With DFT-r2SCAN, we obtain for Zr2InN (R-3m) a superconducting critical temperature T_c at μ* = 0.10 of 1.7 K and a superconducting critical temperature T_c at μ* = 0.16 of 0.37 K.
With DFT-r2SCAN, we obtain for C14 SrMg2 (P63/mmc) a superconducting critical temperature T_c at μ* = 0.10 of 0.00 K and a superconducting critical temperature T_c at μ* = 0.16 of 0.00 K.
With PBEsol+SOC, we obtain for CaPtSi3 (I4mm) a superconducting critical temperature T_c at μ* = 0.10 of 1.3 K and a superconducting critical temperature T_c at μ* = 0.16 of 0.26 K.
Calculations on YPd5As (P4/mmm) with DFT-r2SCAN yield a superconducting critical temperature T_c at μ* = 0.10 of 0.00 K and a superconducting critical temperature T_c at μ* = 0.16 of 0.00 K.
With DFT-r2SCAN, we obtain for Zr3Hg (Pm-3n) a superconducting critical temperature T_c at μ* = 0.10 of 0.16 K and a superconducting critical temperature T_c at μ* = 0.16 of 0.00 K.
Calculations on Sc2MgRh4In (P4/mmm) with DFT-r2SCAN yield a superconducting critical temperature T_c at μ* = 0.10 of 0.00 K and a superconducting critical temperature T_c at μ* = 0.16 of 0.00 K.
Calculations on Ni3Ti-type TiPd3 with DFT-r2SCAN yield a superconducting critical temperature T_c at μ* = 0.10 of 0.00 K and a superconducting critical temperature T_c at μ* = 0.16 of 0.00 K.
With DFT-r2SCAN, we obtain for B2 nickel monoaluminide a superconducting critical temperature T_c at μ* = 0.10 of 0.00 K and a superconducting critical temperature T_c at μ* = 0.16 of 0.00 K.